Simulation summary

We ran r²SCAN with HSE06 band edges on antisite indium on the nitrogen sublattice in zincblende indium nitride (μ$_{i}$ fixed by the host's decomposition phases) (remark: further charges may be stable) and found that its charge-state +1 formation energy (E$_{F}$ at the VB maximum) is 2.12 eV and its charge-state 0 formation energy (E$_{F}$ at the VB maximum) is 2.59 eV. When titanium on the aluminum site in kappa-alumina (4a (0.17, 0.03, 0), allowed μ$_{i}$ giving the lowest defect ΔH$_{f}$) is calculated with r²SCAN with HSE06 band edges, the charge-state +1 formation energy (E$_{F}$ at the VB maximum) is -3.43 eV, the charge-state -1 formation energy (E$_{F}$ at the VB maximum) is 7.15 eV and the charge-state -2 formation energy (E$_{F}$ at the VB maximum) is 14.64 eV. When an oxygen self-interstitial in CaGa$_{2}$O$_{4}$ (calcium gallate) (Pna2$_{1}$, #33) (in the growth limit that most favours this defect) is calculated with r²SCAN with HSE06 band edges, the charge-state +2 formation energy (E$_{F}$ at the VB maximum) is 0.59 eV, the charge-state +1 formation energy (E$_{F}$ at the VB maximum) is 1.03 eV, the charge-state 0 formation energy (E$_{F}$ at the VB maximum) is 2.11 eV, the charge-state -1 formation energy (E$_{F}$ at the VB maximum) is 4.88 eV and the charge-state -2 formation energy (E$_{F}$ at the VB maximum) is 7.71 eV. We ran r²SCAN with HSE06 band edges on nitrogen on the oxygen site in monoclinic strontium zinc tungstate (4e site at (0.27, 0.72, 0.03), most favorable growth conditions for the defect) (remark: The perfect crystal gains by a distortion that a defect or a carrier set off in another calculation, so it is probably unstable at 0 K, and these numbers are for the undistorted form) and found that its charge-state +3 formation energy (E$_{F}$ at the VB maximum) is -1.78 eV, its charge-state +2 formation energy (E$_{F}$ at the VB maximum) is -0.71 eV, its charge-state 0 formation energy (E$_{F}$ at the VB maximum) is 2.74 eV and its charge-state -1 formation energy (E$_{F}$ at the VB maximum) is 4.34 eV. We ran r²SCAN with HSE06 band edges on N on O's site in LiNbO3-type ZnTiO3 (R3c) (in the growth that favours it most) and found that its charge-state +3 formation energy (E$_{F}$ at the VB maximum) is -1.70 eV, its charge-state 0 formation energy (E$_{F}$ at the VB maximum) is 2.66 eV and its charge-state -1 formation energy (E$_{F}$ at the VB maximum) is 4.33 eV. We ran r²SCAN with HSE06 band edges on F on O's site in SrCa3O4 (Pm-3m) (site 3d at 0.5 0 0, in the growth that favours it most) and found that its charge-state +1 formation energy (E$_{F}$ at the VB maximum) is -3.36 eV and its charge-state 0 formation energy (E$_{F}$ at the VB maximum) is 1.64 eV. We ran r²SCAN with HSE06 band edges on boron on the silicon site in K$_{2}$Si$_{2}$O$_{5}$ (potassium disilicate) (Cc, #9) (4a (0.34, 0.48, 0.64), allowed μ$_{i}$ giving the lowest defect ΔH$_{f}$) and found that its charge-state +1 formation energy (E$_{F}$ at the VB maximum) is 1.35 eV, its charge-state 0 formation energy (E$_{F}$ at the VB maximum) is 1.69 eV and its charge-state -1 formation energy (E$_{F}$ at the VB maximum) is 3.88 eV. We ran r²SCAN with HSE06 band edges on the hydrogen interstitial in KS$_{2}$O$_{3}$ (potassium tetrathionate) (Cc, #9) (in the growth limit that most favours this defect) and found that its charge-state +1 formation energy (E$_{F}$ at the VB maximum) is -0.91 eV, its charge-state 0 formation energy (E$_{F}$ at the VB maximum) is 1.38 eV and its charge-state -1 formation energy (E$_{F}$ at the VB maximum) is 3.99 eV. When a nitrogen self-interstitial in GaAlN$_{2}$ (P3m1, #156) (in the growth limit that most favours this defect) is calculated with r²SCAN with HSE06 band edges, the charge-state +3 formation energy (E$_{F}$ at the VB maximum) is 3.66 eV, the charge-state +2 formation energy (E$_{F}$ at the VB maximum) is 3.33 eV, the charge-state +1 formation energy (E$_{F}$ at the VB maximum) is 3.62 eV, the charge-state 0 formation energy (E$_{F}$ at the VB maximum) is 5.58 eV and the charge-state -1 formation energy (E$_{F}$ at the VB maximum) is 8.21 eV. When F on As's site in BaMgAsF (P4/nmm) (in the growth that favours it most) is calculated with r²SCAN with HSE06 band edges (remark: further charges may be stable), the charge-state +2 formation energy (E$_{F}$ at the VB maximum) is -0.70 eV and the charge-state 0 formation energy (E$_{F}$ at the VB maximum) is 1.70 eV. We ran r²SCAN with HSE06 band edges on chlorine on the oxygen site in Li$_{2}$O$_{2}$ (lithium peroxide) (C2/m, #12) (μ$_{i}$ fixed by the host's decomposition phases) and found that its charge-state +1 formation energy (E$_{F}$ at the VB maximum) is 1.35 eV, its charge-state 0 formation energy (E$_{F}$ at the VB maximum) is 2.46 eV and its charge-state -1 formation energy (E$_{F}$ at the VB maximum) is 5.09 eV. When an oxygen monovacancy in Ge$_{3}$Sb$_{2}$O$_{9}$ (P6$_{3}$/m, #176) (Wyck. 6h, x/a = 0.26, y/b = 0.19, z/c = 0.25, allowed chemical potentials that minimize the defect's E$_{f}$) is calculated with r²SCAN+rVV10 with HSE06 band edges (remark: From another starting structure this defect rearranged the whole cell, so a lower form exists, its energies are upper limits, and its levels may be wrong), the charge-state 0 formation energy (E$_{F}$ at the VB maximum) is 0.99 eV, the charge-state -1 formation energy (E$_{F}$ at the VB maximum) is 4.44 eV and the charge-state -2 formation energy (E$_{F}$ at the VB maximum) is 8.18 eV. When nitrogen on the oxygen site in BaBi$_{2}$O$_{4}$ (C2/m, #12) (most favourable growth environment for this defect, position 4i, (x, y, z) = (0.08, 0, 0.17)) is calculated with r²SCAN+rVV10 with HSE06 band edges, the charge-state +3 formation energy (E$_{F}$ at the VB maximum) is -0.34 eV, the charge-state +2 formation energy (E$_{F}$ at the VB maximum) is 0.63 eV, the charge-state 0 formation energy (E$_{F}$ at the VB maximum) is 3.49 eV and the charge-state -1 formation energy (E$_{F}$ at the VB maximum) is 4.84 eV. When the hydrogen interstitial in Sr$_{6}$CaZr(BO$_{3}$)$_{6}$ (R$\bar{3}$, #148) (in the growth limit that most favours this defect) is calculated with r²SCAN with HSE06 band edges, the charge-state +1 formation energy (E$_{F}$ at the VB maximum) is -1.69 eV and the charge-state -1 formation energy (E$_{F}$ at the VB maximum) is 5.72 eV. When carbon on the arsenic site in Cd$_{2}$Ge$_{2}$As$_{3}$P (C2, #5) (4c site (0.25, 0.26, 0.72), most favorable growth conditions for this defect) is calculated with r²SCAN+rVV10 with HSE06 band edges, the charge-state 0 formation energy (E$_{F}$ at the VB maximum) is 2.78 eV and the charge-state -1 formation energy (E$_{F}$ at the VB maximum) is 2.79 eV. We ran r²SCAN+rVV10 with HSE06 band edges on tin on the gallium site in AgGaSiSe$_{4}$ (I$\bar{4}$, #82) (in the growth limit that most favours this defect) and found that its charge-state +1 formation energy (E$_{F}$ at the VB maximum) is -0.59 eV, its charge-state 0 formation energy (E$_{F}$ at the VB maximum) is 0.79 eV and its charge-state -1 formation energy (E$_{F}$ at the VB maximum) is 2.31 eV. When antisite nitrogen on the arsenic sublattice in Ca$_{3}$AsN (Pnma, #62) (in the growth limit that most favours this defect) is calculated with r²SCAN with HSE06 band edges, the charge-state 0 formation energy (E$_{F}$ at the VB maximum) is 1.35 eV, the charge-state -1 formation energy (E$_{F}$ at the VB maximum) is 2.98 eV and the charge-state -2 formation energy (E$_{F}$ at the VB maximum) is 4.86 eV. When La on Ba's site in BaMg2Sb2 (P-3m1) (in the growth that favours it most) is calculated with r²SCAN+rVV10 with HSE06 band edges, the charge-state +1 formation energy (E$_{F}$ at the VB maximum) is -1.02 eV and the charge-state 0 formation energy (E$_{F}$ at the VB maximum) is 0.32 eV. When an oxygen monovacancy in double perovskite calcium magnesium tungstate (4e site at (0.26, 0.72, 0.45), most favorable growth conditions for the defect) is calculated with r²SCAN with HSE06 band edges (remark: further charges may be stable), the charge-state +2 formation energy (E$_{F}$ at the VB maximum) is -5.10 eV, the charge-state +1 formation energy (E$_{F}$ at the VB maximum) is -1.45 eV and the charge-state 0 formation energy (E$_{F}$ at the VB maximum) is 2.79 eV. We ran r²SCAN with HSE06 band edges on samarium on the silver site in AgCuS (silver copper sulfide) (Pnma, #62) (in the growth limit that most favours this defect) (remark: further charges may be stable) and found that its charge-state +2 formation energy (E$_{F}$ at the VB maximum) is 1.93 eV, its charge-state +1 formation energy (E$_{F}$ at the VB maximum) is 2.63 eV and its charge-state 0 formation energy (E$_{F}$ at the VB maximum) is 3.60 eV. When barium on the potassium site in KGaH$_{4}$ (potassium gallium hydride) (Pnma, #62) (μ$_{i}$ fixed by the host's decomposition phases) is calculated with r²SCAN with HSE06 band edges, the charge-state +1 formation energy (E$_{F}$ at the VB maximum) is -3.49 eV, the charge-state 0 formation energy (E$_{F}$ at the VB maximum) is 1.68 eV, the charge-state -1 formation energy (E$_{F}$ at the VB maximum) is 6.38 eV, the charge-state -2 formation energy (E$_{F}$ at the VB maximum) is 12.76 eV and the charge-state -3 formation energy (E$_{F}$ at the VB maximum) is 18.53 eV. We ran r²SCAN+rVV10 with HSE06 band edges on magnesium on the sodium site in NaDySe$_{2}$ (R$\bar{3}$m, #166) (in the growth limit that most favours this defect) and found that its charge-state +1 formation energy (E$_{F}$ at the VB maximum) is -1.89 eV and its charge-state 0 formation energy (E$_{F}$ at the VB maximum) is 0.68 eV. We ran r²SCAN with HSE06 band edges on an oxygen monovacancy in Sr$_{3}$Sn$_{2}$O$_{7}$ (Cmcm, #63) (4c site (0, 0.68, 0.25), most favorable growth conditions for this defect) (remark: further charges may be stable; The perfect crystal gains by a distortion that a defect or a carrier set off in another calculation, so it is probably unstable at 0 K, and these numbers are for the undistorted form) and found that its charge-state +2 formation energy (E$_{F}$ at the VB maximum) is -4.30 eV, its charge-state +1 formation energy (E$_{F}$ at the VB maximum) is -1.34 eV and its charge-state 0 formation energy (E$_{F}$ at the VB maximum) is 1.49 eV. When an antimony self-interstitial in orthorhombic antimony selenide (in the growth limit that most favours this defect) is calculated with r²SCAN+rVV10 with HSE06 band edges, the charge-state +3 formation energy (E$_{F}$ at the VB maximum) is -0.49 eV, the charge-state +2 formation energy (E$_{F}$ at the VB maximum) is 0.19 eV, the charge-state +1 formation energy (E$_{F}$ at the VB maximum) is 0.67 eV, the charge-state 0 formation energy (E$_{F}$ at the VB maximum) is 1.84 eV and the charge-state -1 formation energy (E$_{F}$ at the VB maximum) is 2.61 eV.